Simulation summary

B2 ruthenium monoaluminide, aluminum hopping between interstitial positions, path: the easiest that leads in all three directions | r2SCAN on a learned potential's paths | energy barrier for 3D migration 0.55 eV
Gd3O4 [P-31m] | r²SCAN | atomic volume 15.6 Å³/atom
FeWN2 [P63/mmc] | r²SCAN | crystallographic density D_x 11.32 g/cm^3 | signed distance to the hull of all other phases (positive above) -10 meV per atom | cohesive energy 5.96 eV per atom
CaMg2SbAs [P3m1] | r2SCAN+rVV10 and r2SCAN | mean LO phonon frequency ω_LO 30 meV
R-3m KNdS2(0001) on P-3m1 Ge2Sb2Te5(0001) | r2SCAN+rVV10 | ideal work of separation 0.23 J m-2 | shortest distance across the interface 3.65 Å | potential step due to the interface dipole -1.58 eV
NiPtTe10 [C2/m] | r²SCAN | electronic DOS in a window of about ±0.4 eV centered on the Fermi energy 0.379 states/eV per atom | mixing enthalpy with respect to P2/m PtTe5 and P2/m NiTe5 2.678 meV per atom
BaCuAs [I41md], antimony atom occupying an arsenic lattice site (SbAs), 1 of 10 replaced | r2SCAN+rVV10 | ΔE_sub 0.36 eV
L21 Cu2TiIn (100) surface, terminated by half a layer of Cu, with TiIn beneath | r²SCAN | surface energy γ 1.75 J m-2
Sc6As5Se [C2/m] | PET-MAD-S 1.6 (machine-learned potential) | atomic volume 20.6 Å³/atom
ordered In0.8Ga0.2As0.2Sb0.8 (100) surface [I-4m2], 4.5 Å thick layer | r²SCAN | surface ionisation energy 4.96 eV
Sc4CSe2 [Cmmm] | r²SCAN | average Bader charge of Sc 1.47 e | average Bader charge of C -2.42 e | average Bader charge of Se -1.73 e
Mn2FeB2 [P4/mbm] | PBEsol+DMFT at 600 K with a fixed double counting, paramagnetic | DMFT bandgap E_g in the PM phase 0.0 eV | m*/m_band (DMFT) 3.37 | Sommerfeld constant per formula unit calculated within DMFT 86.4 mJ/(mol K²) | largest DMFT instantaneous local moment m_inst along the spin quantisation axis 2.32 Bohr magnetons | max. long-lived local moment m_z (DMFT, PM phase) 1.38 Bohr magnetons
PrCuS2 [P21/c] | HSE06 (remark: 4f levels left out) | computed smallest direct gap 2.05 eV
HfAu2Zn [Fm-3m] | r²SCAN | elastic tensor component C11 163 GPa | elastic tensor component C12 149 GPa | elastic tensor component C44 44.1 GPa
Sr2Ni2ZrS5 [C2/m], calculated at 300 K | r²SCAN | κ_L along a in a single 100 nm grain 1.2 W/mK | κ_L along b in a single 100 nm grain 2.3 W/mK | lattice thermal conductivity along the c axis within a single 100 nm grain 1.0 W/mK
Zr2Co3Ga [P63/mmc] | r²SCAN | density of states at the Fermi level 0.49 per eV per atom
Sr6YFe(BO3)6 [R-3] | r2SCAN+U | K_0 88 GPa
ordered Mg0.5Cd0.5Se [R3m] | r2SCAN+rVV10 | E_form -1.08 eV per atom
Ti6PtAu [Pm-3] | r²SCAN | n(Ti 3d) per atom summed over filled states 3.0 | centroid of the occupied Ti 3d PDOS (E_F = 0) -1.27 eV | n(Pt 5d) per atom summed over filled states 8.8 | centroid of the occupied Pt 5d PDOS (E_F = 0) -4.12 eV | n(Au 5d) per atom summed over filled states 9.4 | centroid of the occupied Au 5d PDOS (E_F = 0) -5.64 eV
lanthanum antimonide (100) (Fm-3m) on top of yttrium phosphate (110) (I41/amd) | r2SCAN+rVV10 with HSE06 band edges (remark: this method failed a lab check: a barrier's change between two metals on one substrate) | electron Schottky barrier 2.48 eV | hole Schottky barrier 5.39 eV
Ag2CuVTe4 [P-42m], holes | r2SCAN+SOC (remark: The undoped crystal's own electrons and holes change the coefficient by 10 μV/K or more up to 10¹⁸ per cm³ at 600 K and up to 10¹⁹ at 900 K, and the second set's often at heavier doping and lower temperature too. Those values hang on the gap, and on giving electrons and holes the same relaxation time. r2SCAN usually makes a gap too narrow) | peak thermoelectric power factor per relaxation time at 300 K for a thermopower magnitude of 100 μV/K or more 6.3 ×10¹⁰ W/(m K² s)
potassium(110) deposited on MoSi-ended pentamolybdenum trisilicide (110) | r2SCAN+rVV10 | ideal work of separation 1.19 J m-2 | work of adhesion W_ad (at most 2γ_metal) 0.26 J m-2 | equilibrium wetting angle θ_eq 0 degrees | interfacial spacing d 2.62 Å
RbGaS2 [C2/c], calculated at 300 K | r2SCAN+rVV10 | frequency ω at which the normalized cumulative κ_L of 100 nm grains reaches 50% 35 cm⁻¹ | frequency ω at which the normalized cumulative κ_L of 100 nm grains reaches 90% 177 cm⁻¹
CoNiZn2 [P4/mmm] | r²SCAN | ρ × λ (worst axis) 13.1 ×10⁻¹⁶ Ω m² | charge-current spin polarization P_j 54 %
RbCu4Se3 [P4/mmm] | r²SCAN | reflectance (λ = 450 nm) 21 % | reflectance (λ = 550 nm) 22 % | reflectance (λ = 633 nm) 18 % | reflectance (λ = 650 nm) 18 %
Ba4P2O (010) surface [Cmce] | r²SCAN | surface ionisation energy 2.79 eV
MnCoCuGe2 [Pmma] | r²SCAN | maximum local magnetic moment 3.23 Bohr magnetons | spontaneous magnetization 0.00 T | abs((N_↑ − N_↓)/(N_↑ + N_↓)) at E_F 0.00 % | lowest energy among non-FM spin configurations, referenced to FM -53 meV per magnetic atom
Eu2CdTl [Fm-3m] | r²SCAN | volume-normalized absorption cross section of a small nanosphere in water (400–700 nm) 20 μm²/μm³ | volume-normalized absorption cross section of a small nanosphere in water (700–1350 nm) 7.0 μm²/μm³
LaNi2B2C (lanthanum nickel borocarbide) [I4/mmm] | MACE-MPA-0 (machine-learned potential) | lowest optical-branch frequency at the BZ center (negative for an imaginary mode) 110.6 cm⁻¹
NaNbSeS [P63mc] | r²SCAN | avg. Bader vol. (Na) 8.9 Å3 | avg. Bader vol. (Nb) 14.4 Å3 | avg. Bader vol. (Se) 27.8 Å3 | avg. Bader vol. (S) 25.4 Å3
Cu2Ga2TeS3 [C2] | r²SCAN | average on-site IFC (Cu) 62 N/m | average on-site IFC (Ga) 156 N/m | average on-site IFC (Te) 160 N/m | average on-site IFC (S) 149 N/m
AgAl5Te8 [F-43m] | r2SCAN+rVV10 | E_form -0.42 eV per atom